## C14H8Te2 (P21/c, monoclinic)
r²SCAN+D3(BJ) results
cell volume: 618.1 Å³
number of atoms in the cell: 48

## Rb2CaSnF6 (R-3)
r2SCAN results
cell volume (hexagonal axes, 30 atoms): 562.8 Å³
volume per atom: 18.76 Å³

## Sn3Ge5 (I-42m, tetragonal)
HISS results
cell volume: 344.7 Å³
number of formula units Z: 2
volume per atom: 21.54 Å³

## Zr6InAl (Pm-3)
rSCAN results
cell volume: 174.6 Å³
number of formula units Z: 1
volume per atom: 21.82 Å³